First-principles data

CrPd14Ge (space group P4/mmm) by DFT-r2SCAN -> μ_Cr 3.29 Bohr magnetons
Li7TaO6 (space group R3) by DFT-HSE06 -> computed minimum direct band gap 6.35 eV, computed fundamental gap including spin–orbit effects 6.08 eV
Sr2SnSe3 (space group Immm), free carriers (electrons) by r2SCAN + spin-orbit coupling -> 600 K Seebeck coefficient when doped to 1e+18 carriers per cubic centimeter -590 uV/K, 600 K Seebeck coefficient when doped to 1e+19 carriers per cubic centimeter -393 uV/K, 600 K Seebeck coefficient when doped to 1e+20 carriers per cubic centimeter -203 uV/K, 600 K Seebeck coefficient when doped to 1e+21 carriers per cubic centimeter -57 uV/K
Cs3Pa2UAs6 (space group C2/m) by r2SCAN+rVV10 -> electron occupation of the 5p subshell per cesium atom 5.9, cesium 5p band centre (filled states only, valence band top at zero) -8.91 eV, electron occupation of the 6d subshell per protactinium atom 2.9, electron occupation of the 5f subshell per protactinium atom 1.6, protactinium 5f band centre (filled states only, valence band top at zero) -0.60 eV, electron occupation of the 6d subshell per uranium atom 2.7
VMoCr2 (space group F-43m) by DFT-r2SCAN -> bare plasma frequency ωpl 5.24 eV, Fermi-surface rms average of vF 3.96 ×10⁵ m/s, product of resistivity and mean free path 8.28 ×10⁻¹⁶ Ω m², transport spin polarization Pt 7 %
PtCu4 (space group I4/m), (101) surface, ending in Cu over Cu and Pt by DFT-r2SCAN -> vacuum work function 4.5 eV
Mn3FeAl4 (space group P4/mmm), neutral Al_Mn center (next to 8 Al and 6 Mn), 32 atoms/cell by vdW-DF2 -> mean density of states in a window of roughly ±0.4 eV centred on EF 0.799 states/eV per atom, spin polarization near EF -41.69 %, total spin magnetic moment of the cell 21.7 Bohr magnetons, maximum spin magnetic moment on a single atom 2.153 Bohr magnetons
Zr2B2N (space group R-3m) by DFT-PBEsol -> enthalpy of formation -1.4 eV per atom
TiCo2NiSi4 (space group Pm) by OFR2 (remark: doubtful: it includes the strain energy of another functional's geometry) -> enthalpy of formation -0.4 eV per atom
Pd5Ag4 (space group I4/mmm) by DFT-r2SCAN -> net magnetization 0.0 μ_B/atom
hexagonal MoP(0001) on tetragonal CuInS2(101) by r2SCAN+rVV10 -> minimum atom–atom distance between film and substrate 2.40 Å, interface dipole potential -0.97 eV
CoAuS2 (space group P63/mmc) by r2SCAN + spin-orbit coupling (remark: The undoped crystal's own electrons and holes change the coefficient by 10 μV/K or more up to 10¹⁹ per cm³ at 600 K and up to 10²⁰ at 900 K, and the second set's often at heavier doping and lower temperature too. Those values, of which some even have their sign reversed, hang on the gap, and on giving electrons and holes the same relaxation time. r2SCAN usually makes a gap too narrow. HSE06 gives these bands a gap of 1.17 eV) -> intrinsic Seebeck coefficient at 300 K with DOS scattering 128 uV/K